non-crystalline Si30.1Al11.1O22.3N36.4 by r2SCAN+rVV10 (remark: a learned potential made the glass; this method failed its lab check; its conductivities tend to be low) => thermal conductivity at 600 K from Allen-Feldman theory 1.59 W/m·K
NbO8ScTaY (P2) by DFT-r2SCAN => volume per atom 12.2 Å³/atom
Cl8K2SrU (P2/m) by r2SCAN+U shifted to the HSE06 gap => direct absorption edge (α = 1 μm⁻¹) 3.98 eV, calculated absorption onset relative to the band gap 0.80 eV, direct absorption edge (α = 10 μm⁻¹) 5.16 eV, α at 589 nm (direct transitions only) 0.00 per μm, η_max of an ideal 0.5 μm thick solar cell (direct transitions only) 0.3 %
non-crystalline GeO2, substitutional hafnium impurity at the germanium site (Hf_Ge), site-averaged by DFT-HSE06 (remark: this method failed its lab check; a learned potential made the glass; only 3 of 6 sites gave a value; the carrier often lies away from the defect) => transition level ε(0/1-) measured from the VBM 5.54 eV, transition level ε(0/1-) measured down from the CBM -0.31 eV
AuInS2 (Ibam) by r2SCAN+rVV10 => shear modulus G 13.4 GPa, Young's modulus 34.9 GPa, Poisson's coefficient ν 0.30, ρ_calc 6.56 g/cm3, K 26.8 GPa, universal anisotropy index A^U 2.1
Ru3Ir4 (I4/mmm) by PBEsol+DMFT => largest long-lived d-shell local moment in the paramagnetic state 0.137 μB, largest instantaneous d-electron local moment 1.593 μB, mass enhancement m*/m 1.096
Sc5P2 (P-1) by DFT-r2SCAN => K 66.9 GPa
KYNb6Br18 (R3) by r2SCAN+rVV10 => occupation n_3p per K atom 6.0, band center ε_3p − E_VBM of occupied K states -14.32 eV, occupation n_4d per Y atom 1.6, occupation n_4d per Nb atom 4.0, band center ε_4d − E_VBM of occupied Nb states -2.82 eV, occupation n_4p per Br atom 5.3
wurtzite MgSe (P63mc), at 300 K by r2SCAN+rVV10 => phonon frequency below which 50% of the heat is carried 60 cm-1, phonon frequency below which 90% of the heat is carried 102 cm-1
Pt2Ru (Immm) by DFT-r2SCAN => R(450 nm) 74 %, R(550 nm) 75 %, R(633 nm) 76 %, R(650 nm) 76 %
Au4Ba2BiIn3 (P-4m2) by DFT-r2SCAN => worst-axis resistivity scaling figure of merit ρ0 × λ 53.2 ×10⁻¹⁶ Ω m²
Cu3Mg2Sc2 (R-3m) by DFT-r2SCAN => shear modulus G 30.7 GPa, Young's modulus 80.2 GPa, Poisson's coefficient ν 0.31, ρ_calc 4.41 g/cm3, K 69.1 GPa, universal anisotropy index A^U 0.46
double perovskite barium zinc tungstate by DFT-r2SCAN => band gap pressure coefficient -10.3 meV/GPa, calculated V(dE_g/dV) 1.47 eV, calculated dE_g^dir/d ln V -1.91 eV, K 142 GPa
IrLiPSc (F-43m) by MACE-MPA-0 (machine-learned potential) => lowest Γ-point phonon frequency excluding acoustic modes (imaginary reported as negative) 97.49 cm-1
Pt3GaSi2 (P21/m) by DFT-r2SCAN => shear modulus G 47.5 GPa, Young's modulus 131 GPa, Poisson's coefficient ν 0.38, ρ_calc 12.8 g/cm3, K 174 GPa, universal anisotropy index A^U 1.9
CrWZr (Imma) by DFT-r2SCAN => average net Bader charge per Zr atom 1.40 e, average net Bader charge per W atom -1.22 e, average net Bader charge per Cr atom -0.18 e